Simulation summary

## Rb2Mn(SeO4)2·6H2O (P21/c)
r2SCAN+U results
mean Mn spin moment together with the spin it induces in its surroundings: 5 Bohr magnetons

## CrVS3 (P2_1/m, no. 11)
r2SCAN results
average volume per atom: 17 Å^3/atom

## TaRhIr (P6_3/mmc, no. 194)
r2SCAN results
shear modulus μ: 110 GPa
E: 293 GPa
Poisson ratio: 0.34
ρ_calc: 17.4 g/cm^3
B: 297 GPa
universal anisotropy index A^U: 0.55

## Co2Si(P2O7)2 (C2/c, no. 15)
r2SCAN+U results
total magnetic moment per atom: 0.0 Bohr magnetons per atom

## amorphous Ga15Te73.1S11.9
a learned potential results
volumetric mass density: 5.310 g/cm^3
number density n: 29.734 atoms/nm³
mean coordination number: 2.655

## BaMn2Ru4O11 (C2/c)
r2SCAN+U results
bulk modulus K: 162 GPa

## In7AlP8 (F-43m)
r2SCAN+rVV10 results
vibrational Helmholtz free energy at 50 K: 40 meV atom⁻¹
vibrational Helmholtz free energy at 100 K: 36 meV atom⁻¹
vibrational Helmholtz free energy at 200 K: 19 meV atom⁻¹
vibrational Helmholtz free energy at 298 K: -7 meV atom⁻¹
vibrational Helmholtz free energy at 600 K: -130 meV atom⁻¹
vibrational Helmholtz free energy at 1000 K: -352 meV atom⁻¹

## Ta2V4In3C3 (C2/c, no. 15)
r2SCAN results
V-projected spin moment magnitude from a calculation with spin-orbit coupling: 0.46 Bohr magnetons

## CoRh2 (P-3m1, no. 164)
r2SCAN results
Fermi-level DOS projected onto Co 3d orbitals (per eV per Co atom): 0.85
Fermi-level DOS projected onto Rh 4d orbitals (per eV per Rh atom): 1.07

## RbNpSbO6 (Imma, no. 74)
r2SCAN results
calculated minimum direct band gap: 1.71 eV
calculated band gap including spin-orbit coupling: 1.55 eV

## Cu2MgTiS4 (I-42m, no. 121)
r2SCAN results
bulk modulus K: 78 GPa

## Zn4O3S (I-42m), at 300 K
r2SCAN results
lattice thermal conductivity: 23 W/m-K
kL (no isotope scattering): 24 W/m-K
κL at 100 nm grain size: 9.8 W/m-K
lattice thermal diffusivity αL: 8.9 mm²/s
constant-volume heat capacity: 2.58 MJ/(m³ K)
heat-capacity-weighted anharmonic phonon linewidth as a percentage of frequency: 1.3